First-principles data

PET-OMAD-S (machine-learned potential) predicts that Ge2Na [No. 164] has a cell volume V (Z = 1) of 70.21 Å³ and a volume per atom of 23.40 Å³.
DFT (r2SCAN) gives CaGeHg [No. 194] a cell volume V (Z = 2) of 146.4 Å³ and a volume per atom of 24.41 Å³.